SevenNet-l3i5 (machine-learned potential) gives Al2SbAs in P-4m2 a cell volume V of 108.9 Å³, a number of atoms in the cell of 4 and a volume per atom of 27.23 Å³.